At the r2SCAN meta-GGA level, tetragonal SrNiCuGe2 [I-4m2] shows a shear modulus of elasticity of 40.4 GPa, an E-modulus of 104 GPa, a ν of 0.29, a crystallographic density Dx of 6.54 g/cm^3, a bulk modulus under hydrostatic loading of 80.0 GPa and a universal anisotropy index A^U of 0.35.
According to r2SCAN meta-GGA, the orthorhombic Sc4GeS2 (001) surface [Cmcm] (terminated by a half layer of ScGe over Sc) has an electron work function of 3.57 eV.
According to r2SCAN meta-GGA, Na4Sc3PaSe8 [R-3m] has a mean atomic volume of 23.9 Å^3/atom.
According to r2SCAN meta-GGA, Y3MnGaS7 [P63] (at 300 K) has a frequency at 50% cumulative lattice thermal conductivity of 42 1/cm and a frequency at 90% cumulative lattice thermal conductivity of 98 1/cm.